Simulation summary

Crystal	Space group	System	Theory	Calculated surface gap [eV]
TaVO$_{5}$	Pnma, #62	(101) facet, terminated by half a layer of O, with Ta beneath	DFT-r2SCAN	2.04